Simulation summary

Within r²SCAN, a neutral V(N) center (site 1 of 4) in Nb7TaN4 (P3m1, trigonal) (cell size N_atoms = 48) is found to have a DOS near EF (about ±0.4 eV) of 0.489 states/eV per atom.
Within r²SCAN, GaAl3Mo4Zr4 (Amm2, orthorhombic) (under biaxial strain of -2.4% in the (001) plane) is found to have a longest Ga–X distance (X = first-shell neighbor) of 2.878 Å and a lattice strain Δd/d0 of the (001) planes of 1.831 %.
Within r²SCAN, Pd2Sr3RaO4F4 (P4mm, tetragonal) is found to have a current spin polarisation P of -14 %.
Within PBEsol, HfRb2ClBr5 (I4mm, tetragonal) is found to have a volume of 32.5 Å³/atom.
trirutile-type TiLi2F6 was studied in r²SCAN, where its frequency of the strongest IR mode equals 525 cm⁻¹, its IR intensity of the most intense mode equals 1062 km/mol, its combined IR intensity of all vibrational modes equals 3936 km/mol and its maximum polar LO phonon wavenumber equals 719 cm⁻¹.
Na2AgPbF8 (Cmmm) was studied in r²SCAN, where its number of electrons in occupied 2p states per F atom equals 5.6 and its centroid of the occupied F 2p PDOS (E_VBM = 0) equals -2.89 eV.
Within r2SCAN+rVV10, Pd4SnSb12 (Im-3) is found to have a second-order elastic constant C11 of 132 GPa, a second-order elastic constant C12 of 57.7 GPa and a second-order elastic constant C44 of 19.7 GPa.
A V(S) center in HgAg4Ge2S7 (Cc, monoclinic) (4a (0.39, 0.19, 0.61)) was studied in HSE06 (remark: further charges may be stable), where its charge-state transition level (2+/0) referenced to the VBM equals 0.49 eV and its charge-state transition level (2+/0) under the CBM equals 1.14 eV.
Ga2MgSe2S2 (R-3m, rhombohedral) was studied in r2SCAN+rVV10, where its absolute value of the nuclear quadrupole coupling constant of gallium equals 31.2 MHz, its highest ν_NQR(Ga) equals 15.6 MHz, its electric field gradient Vzz at Se equals -14.6 ×10²¹ V/m², its electric field gradient asymmetry η at the selenium nucleus equals 0.00, its electric field gradient Vzz at S equals 12.3 ×10²¹ V/m² and its electric field gradient asymmetry η at the sulfur nucleus equals 0.00.
Zr2Si2TeSe (P4mm, tetragonal) (+2% equibiaxial strain in (110), other strain components zero) was studied in HSE06 (remark: without LO-TO splitting), where its highest phonon wavenumber at q = 0 (without LO–TO splitting) equals 344 cm⁻¹.
Fe2ZrCaSi2C (Cm, monoclinic) was studied in r²SCAN, where its net magnetization equals 0.00 μB/atom.
Within r²SCAN, Ruddlesden-Popper Al2La2SrO7 (I4/mmm, tetragonal) is found to have an electron density-of-states effective mass of 0.96 mₑ, an effective density of states for electrons at T = 300 K of 2.4e+19 per cm³, an energy separation to the next conduction band of 1.62 eV, a hole eff. mass of 1.8 mₑ, a hole DOS effective mass of 3.6 mₑ and a Nv at 300 K of 1.7e+20 per cm³.